BeCd2ZnTe4 (R3m) by r2SCAN+SOC → cell volume (hexagonal axes, Z = 3) 727.7 Å³
tetragonal ordered Hf0.5Ti0.5Zr2Si2 (P4/m) by hybrid DFT (HSE06) → cell volume V 179.8 Å³, number of atoms in the cell 10
2H-germanium by rev-vdW-DF2 → conventional cell volume 95.65 Å³, number of atoms in the cell 4
orthorhombic Pd4CaAs2 (Cmmm) by DFT (r2SCAN) → conventional cell volume 248.9 Å³, number of formula units Z 2